Computed values

When K3Ca2RuO6 [C2/m] (at 300 K) is calculated with r²SCAN, the median free path (heat carriers) is 29 nm, the median speed (heat carriers) is 3.3 km/s and the median lifetime (heat carriers) is 8.9 ps. When tetragonal Zn₄TeSe₂S [I4̄2m] (T/K = 600) is calculated with r²SCAN, the median free path (heat carriers) is 83 nm, the median speed (heat carriers) is 2.3 km/s and the median lifetime (heat carriers) is 31 ps.